Y2FeCrO6 in #14
functional: r2SCAN+U and HSE06
electronic permittivity: 4.81
ionic permittivity: 15.1
refractive index: 2.19
birefringence: 0.047
reflectance below the gap: 0.140
electronic polarisability: 14.9 Å³ per formula unit

Cu4PtO5 in #10
functional: hybrid DFT (HSE06)
electronic permittivity: 5.92
refractive index: 2.43
birefringence: 0.205
reflectance below the gap: 0.174
electronic polarisability: 16.6 Å³ per formula unit

SrZn2O3 in #36
functional: PBE0
electronic permittivity: 3.44
lowest optical vibration at Γ: 86 cm⁻¹
highest vibration at Γ, with the longitudinal shift: 582 cm⁻¹

MgRhF6 in R-3
functional: PBEsol+U
electronic permittivity: 2.91
ionic permittivity: 2.64
refractive index: 1.71
birefringence: 0.048
reflectance below the gap: 0.068
electronic polarisability: 9.28 Å³ per formula unit

Mg6CoMnO8 in #123
functional: r2SCAN+U and HSE06
electronic permittivity: 3.46
ionic permittivity: 7.82
refractive index: 1.86
birefringence: 0.013
reflectance below the gap: 0.091
electronic polarisability: 16.5 Å³ per formula unit

BaCu2GeSe4 in #152
functional: r2SCAN and r2SCAN+rVV10
electronic permittivity: 8.69
ionic permittivity: 3.16
refractive index: 2.95
birefringence: 0.022
reflectance below the gap: 0.244
electronic polarisability: 33.8 Å³ per formula unit

TlNO2 in #152
functional: DFT (r2SCAN)
electronic permittivity: 4.10
ionic permittivity: 18.3
refractive index: 2.03
birefringence: 0.031
reflectance below the gap: 0.115
electronic polarisability: 7.97 Å³ per formula unit

CaScO(BO3) in #62
functional: DFT (r2SCAN)
electronic permittivity: 3.35
ionic permittivity: 9.77
refractive index: 1.83
birefringence: 0.020
reflectance below the gap: 0.086
electronic polarisability: 8.47 Å³ per formula unit

CaMnTi2O6 in #105
functional: hybrid DFT (HSE06)
electronic permittivity: 5.25
refractive index: 2.29
birefringence: 0.029
reflectance below the gap: 0.154
electronic polarisability: 15.1 Å³ per formula unit

Na2W2O7 in #36
functional: DFT (r2SCAN)
electronic permittivity: 4.31
lowest optical vibration at Γ: 30 cm⁻¹
highest vibration at Γ, with the longitudinal shift: 973 cm⁻¹
mean frequency of the polar vibrations: 75 cm⁻¹

cubic Rb2KHoF6
functional: DFT (r2SCAN)
remark: has imaginary modes
electronic permittivity: 1.98
refractive index: 1.41
birefringence: 0.000
reflectance below the gap: 0.029
electronic polarisability: 11.8 Å³ per formula unit
highest polar longitudinal frequency: 476 cm-1

CaWO4 in #141
functional: r2SCAN0
electronic permittivity: 2.91
lowest optical vibration at Γ: 73 cm⁻¹
highest vibration at Γ, with the longitudinal shift: 1019 cm⁻¹
experiment: CaWO4 (scheelite, I41/a): electronic permittivity = 3.75 (along c)